Within PBE, NbHf<sub>2</sub>ZrN<sub>4</sub> (space group Cmmm, orthorhombic) is found to have a unit cell volume of 185.2 Å³ and a number of formula units Z of 2.
CdHgZnS3 (space group P3m1) was studied in PET-OMat-S (machine-learned potential), where its cell volume equals 146.1 Å³ and its number of atoms in the cell equals 6.